First-principles data

formula; symmetry; functional; g(EF) [per eV per atom]
Pd12CoCr3; #123; r²SCAN; 1.35
CsInNpSe3; P21/m; r2SCAN+rVV10; 0.28
CaCuIn; P-62m; r²SCAN; 0.53
InAsTe3; P21/m; r2SCAN+rVV10; 0.024
Fe2Pd3Cu3; Immm; r²SCAN; 0.51
In2Pd7Ca3; #166; r²SCAN; 0.40
Al4La3Si6; #164; r²SCAN; 0.34
CuRh2Mg4; #166; r²SCAN; 0.33
Y5Pd4Si6; Immm; r²SCAN; 0.25
La6CuSb2; P-62m; r2SCAN+rVV10; 0.79
ReTcO6; Fm-3m; r²SCAN; 0.24
Zn6AgLa2; #225; r²SCAN; 0.82
CrNpOSe2; C2/m; r²SCAN; 0.24
CaSc2Mg3; P4/mmm; r²SCAN; 0.71
InPdTi; #63; r²SCAN; 0.54
Pu2AsO2; #164; r²SCAN; 0.84
PdCa6Ge2; #189; r²SCAN; 0.78
ZrY3N4; #65; r²SCAN; 0.15
La3InSn3; C2/m; r²SCAN; 0.72
Ir2TiSc; #123; r²SCAN; 0.49
AgCuY2; #38; r²SCAN; 0.86
Sr2IrZn; R3m; r2SCAN+rVV10; 0.83
Pd3S2; #155; r²SCAN; 0.36
Al2IrNiFe2Mn2; #115; r²SCAN; 0.60